Calculations on Mn3C (Pnma) with PBEsol+DMFT at 600 K with a fixed double counting yield a spectral weight on magnetic ions normalised to the total at the poorer edge of the DMFT energy gap, assigned 0 if there is no gap or a broad band sets it of 0.00 %.
With PBEsol+DMFT at 600 K with a fixed double counting, we obtain for Mn₅GeB₂ (I4/mcm) (double counting: fixed, bands: pbesol, kelvin: 600) a spectral weight on magnetic ions normalised to the total at the poorer edge of the DMFT energy gap, assigned 0 if there is no gap or a broad band sets it of 0.00 % and a mean long-time local moment on manganese in dynamical mean-field theory of 1.61 μB.
Calculations on Ti₂CrRh (Fm3̄m) (double counting: fixed, bands: r2scan, kelvin: 600) with r²SCAN+DMFT at 600 K with a fixed double counting yield a spectral weight on magnetic ions normalised to the total at the poorer edge of the DMFT energy gap, assigned 0 if there is no gap or a broad band sets it of 0.00 %.
Calculations on Co₃Sn₇ (Im3̄m) with PBEsol+DMFT at 600 K with a fixed double counting yield a spectral weight on magnetic ions normalised to the total at the poorer edge of the DMFT energy gap, assigned 0 if there is no gap or a broad band sets it of 0.00 %.
With PBEsol+DMFT at 600 K with a fixed double counting, we obtain for Ni₂Pd₄Te (P4/mmm) (double counting: fixed, bands: pbesol, kelvin: 600) a spectral weight on magnetic ions normalised to the total at the poorer edge of the DMFT energy gap, assigned 0 if there is no gap or a broad band sets it of 0.00 %.
With r²SCAN+DMFT at 600 K with a fixed double counting, we obtain for Ti₃Zn₂N (P4₁32) a spectral weight on magnetic ions normalised to the total at the poorer edge of the DMFT energy gap, assigned 0 if there is no gap or a broad band sets it of 0.00 %.
With PBEsol+DMFT at 600 K with a fixed double counting, we obtain for MnRu₃Si₄ (P1) a spectral weight on magnetic ions normalised to the total at the poorer edge of the DMFT energy gap, assigned 0 if there is no gap or a broad band sets it of 0.00 %.
Calculations on NaNb6Se8 (I-42m) (double counting: fixed, bands: r2scan, kelvin: 600) with r²SCAN+DMFT at 600 K with a fixed double counting yield a spectral weight on magnetic ions normalised to the total at the poorer edge of the DMFT energy gap, assigned 0 if there is no gap or a broad band sets it of 0.00 %.
With PBEsol+DMFT at 600 K with a fixed double counting, we obtain for V₃GaN (Cmcm) a spectral weight on magnetic ions normalised to the total at the poorer edge of the DMFT energy gap, assigned 0 if there is no gap or a broad band sets it of 0.00 %.